Simulation summary

1. Cu$_2$AuPtPd [Cm], at 10 GPa: HSE06 hybrid DFT calculated band gap E$_g$ 0.00 eV
2. tetragonal HoRu2Si2 [I4/mmm]: r2SCAN meta-GGA Ho 5d electron count per atom (filled states) 2.0, occupied Ho 5d band center relative to the Fermi level -2.83 eV, Ru 4d electron count per atom (filled states) 7.6, occupied Ru 4d band center relative to the Fermi level -2.50 eV, Si 3p electron count per atom (filled states) 2.7, occupied Si 3p band center relative to the Fermi level -3.60 eV
3. Sb4Se3S3 [Pmc21], holes: r²SCAN + spin-orbit coupling (remark: The undoped crystal's own electrons and holes change the coefficient by 10 μV/K or more up to 10¹⁸ per cm³ at 900 K, and the second set's often at heavier doping and lower temperature too. Those values hang on the gap, and on giving electrons and holes the same relaxation time. r2SCAN usually makes a gap too narrow. HSE06 gives these bands a gap of 1.40 eV) thermopower S with 1e+18 carriers/cm³ at 300 K 607 μV K⁻¹, thermopower S with 1e+19 carriers/cm³ at 300 K 409 μV K⁻¹, thermopower S with 1e+20 carriers/cm³ at 300 K 215 μV K⁻¹, thermopower S with 1e+21 carriers/cm³ at 300 K 51 μV K⁻¹
4. (001)-oriented Au$_2$PtIrLa$_4$ surface [P2/m], top layer half a layer of Au, then 2 La: r2SCAN meta-GGA γ$_{avg}$ 0.80 J/m^2, average tensile surface stress (τ$_{11}$ + τ$_{22}$)/2 0.2 N/m
5. Pb$_5$Se$_4$Te [R$\bar{3}$m], at 2 GPa: PET-MAD-S 1.6 (machine-learned potential) average volume per atom 29.5 Å³/atom
6. Sr2Au4Zn3In [P-4m2]: r2SCAN meta-GGA reflectivity for light of wavelength 450 nm 71 %, reflectivity for light of wavelength 550 nm 71 %, reflectivity for light of wavelength 633 nm 71 %, reflectivity for light of wavelength 650 nm 72 %
7. BiBa$_2$RbO$_5$ [Immm], at 300 K: r2SCAN meta-GGA 50% quantile of the κ$_L$-weighted phonon frequency distribution 53 cm⁻¹, 90% quantile of the κ$_L$-weighted phonon frequency distribution 324 cm⁻¹
8. CrRb$_2$I$_4$ [I4/mmm]: r²SCAN+U+rVV10 magnetization 0.16 T, P(E$_F$) 100 %
9. SrPd4Pt [Cmmm]: r2SCAN meta-GGA mean Bader basin volume V$_{Bader}$ of Sr 17.6 Å³, mean Bader basin volume V$_{Bader}$ of Pd 18.1 Å³, mean Bader basin volume V$_{Bader}$ of Pt 21.2 Å³
10. C$_6$H$_4$N$_4$S$_3$ [P2$_1$/c]: r²SCAN+rVV10 formation energy 0.22 eV/atom
11. Ru$_{19}$Dy$_5$P$_{12}$ [P$\bar{6}$2m]: r2SCAN meta-GGA orbital-resolved DOS at E$_F$ for Dy 5d (eV⁻¹ per Dy atom) 0.35, orbital-resolved DOS at E$_F$ for Ru 4d (eV⁻¹ per Ru atom) 0.57, orbital-resolved DOS at E$_F$ for P 3p (eV⁻¹ per P atom) 0.12
12. SrCa5P4 [C2/m]: r²SCAN+rVV10 (remark: has imaginary modes; without LO-TO splitting) highest optical phonon frequency at Γ 318 cm⁻¹